Simulation summary

Within PBEsol, Ga3PAsSb [Cm] is found to have a cell volume (12 atoms) of 282.3 Å³.
Ta3Nb [Fm-3m] was studied in r2SCAN+rVV10, where its cell volume (16 atoms) equals 286.2 Å³.
Mg11Fe4O15 [Immm] was studied in r2SCAN, where its cell volume equals 568.8 Å³ and its number of formula units Z equals 2.
Within r2SCAN, Pd2Pt2Au3 [C2/m] is found to have a cell volume of 225.1 Å³ and a number of formula units Z of 2.